Computed values

| Crystal | Theory | Remark | High-frequency (clamped-ion) inverse interface capacitance [m²/F] | Added EOT (electronic response only) [Å] |
|---|---|---|---|---|
| tantalum(111) covered by trigonal lanthanum oxide (0001) | r2SCAN+rVV10 | an idealized interface; this method failed its lab check | -2.3 | -0.8 |